First-principles data

orthorhombic BiAg₅Pd₆ (No. 71) | r2SCAN | V_zz(Bi) -18.8 ×10²¹ V/m² | Bi-site field-gradient asymmetry parameter 0.28 | size of the Bi NMR quadrupolar coupling C_Q 192 MHz | highest pure quadrupole resonance frequency of bismuth 31.8 MHz
ZrTiPdCu (P4mm) | r2SCAN | V_zz(Cu) -1.80 ×10²¹ V/m² | Cu-site field-gradient asymmetry parameter 0.00 | size of the Cu NMR quadrupolar coupling C_Q 9.55 MHz | highest pure quadrupole resonance frequency of copper 4.77 MHz
rhombohedral IrNiSrBa (No. 160) | r2SCAN+rVV10 | V_zz(Ni) -5.87 ×10²¹ V/m² | Ni-site field-gradient asymmetry parameter 0.00 | size of the Ni NMR quadrupolar coupling C_Q 23.0 MHz | highest pure quadrupole resonance frequency of nickel 11.5 MHz
rhombohedral CuLaTeS (No. 166) | r2SCAN+rVV10 | V_zz(La) 5.52 ×10²¹ V/m² | La-site field-gradient asymmetry parameter 0.00 | size of the La NMR quadrupolar coupling C_Q 27.5 MHz | highest pure quadrupole resonance frequency of lanthanum 5.89 MHz | V_zz(Cu) -0.21 ×10²¹ V/m² | Cu-site field-gradient asymmetry parameter 0.00